DFT results

- LiBaAs in P-6m2: DFT (LDA) cell volume (3 atoms) 76.50 Å³, volume per atom 25.50 Å³
- Sc13Co2 in P-1: DFT-r2SCAN cell volume (15 atoms) 344.2 Å³
- La2Se3 in P-3m1: DFT-PBEsol cell volume 144.3 Å³, number of atoms in the cell 5
- LiZrPtAl in F-43m: DFT-r2SCAN cell volume (16 atoms) 253.8 Å³
- YAuZn2Ge in I4mm: PET-OMat-S (machine-learned potential) cell volume (Z = 2) 192.2 Å³, volume per atom 19.22 Å³
- CuAlSe2 in R3m: r2SCAN+D3(BJ) cell volume (hexagonal axes, Z = 3) 257.3 Å³
- InGeTe3 in R-3: r2SCAN+D3(BJ) cell volume (hexagonal axes, 30 atoms) 954.4 Å³
- Al2B4N3Sb3 in P3m1: rev-vdW-DF2 cell volume (12 atoms) 166.5 Å³, volume per atom 13.88 Å³
- Pr6P5 in C2/m: r2SCAN+rVV10 cell volume (Z = 2) 621.1 Å³, volume per atom 28.23 Å³
- W2Ta3Ni in Cm: HISS cell volume (12 atoms) 193.7 Å³
- SiTi in I-4m2: PW91 cell volume 64.11 Å³, number of atoms in the cell 4
- MgZnSe2 in P-4m2: DFT-PBEsol cell volume 96.98 Å³, number of formula units Z 1
- La4Se3 in R-3m: DFT-PBEsol cell volume (hexagonal axes, 21 atoms) 629.4 Å³
- Ga4ScAlAs6 in Cm: PET-OMAD-S+D3(BJ) (machine-learned potential) cell volume (24 atoms) 549.6 Å³, volume per atom 22.90 Å³
- Hg2ZnSeTe2 in Imm2: PET-OMat-S (machine-learned potential) cell volume (Z = 2) 386.4 Å³
- cubic PrH2: PBE0 cell volume (12 atoms) 170.6 Å³, volume per atom 14.22 Å³
- cubic AlN in F-43m: PET-OMAD-S (machine-learned potential) cell volume 83.98 Å³, number of atoms in the cell 8
- Rh4CoAl5 in P4/mmm: DFT-HSE06 cell volume (10 atoms) 128.8 Å³
- Mg8Hg7GeSi16As32 in I-4: r2SCANh cell volume 3017 Å³, number of atoms in the cell 128
- W3Ag in Immm: PET-OMat-S (machine-learned potential) cell volume (Z = 2) 131.8 Å³, volume per atom 16.48 Å³
- Bi8Se7 in P-3m1: r2SCAN+rVV10 cell volume 1365 Å³, number of atoms in the cell 45
- half-Heusler MnNiSb: SevenNet-l3i5 (machine-learned potential) cell volume 204.7 Å³, number of formula units Z 4
- ZrAuZn4 in P6/mmm: DFT-r2SCAN cell volume (Z = 1) 95.82 Å³
- TaCo4 in I4/m: DFT-PBEsol cell volume 114.8 Å³, number of atoms in the cell 10, volume per atom 11.48 Å³
- LuCoH6 in R-3m: DFT-PBEsol cell volume (hexagonal axes, 24 atoms) 161.2 Å³
- In3AlNP3 in Amm2: DFT (LDA) cell volume (16 atoms) 334.3 Å³, volume per atom 20.89 Å³
- SnPb5Te6 in P-31m: PET-OMat-S (machine-learned potential) cell volume 427.6 Å³, number of atoms in the cell 12
- Pb2HgSeS2 in C2/c: DFT-HSE06 cell volume 649.3 Å³, number of atoms in the cell 24
- BeCu2SiSe4 in Fmm2: SevenNet-0 (machine-learned potential) cell volume 643.4 Å³, number of formula units Z 4
- Ti3VO8 in Cm: DFT-PBEsol cell volume 279.2 Å³, number of atoms in the cell 24
- K6Ag6BrF23 in Cm: DFT-r2SCAN cell volume 1246 Å³, number of atoms in the cell 72
- Nb3VAs4Te4 in C2: DFT-r2SCAN cell volume 510.3 Å³, number of atoms in the cell 24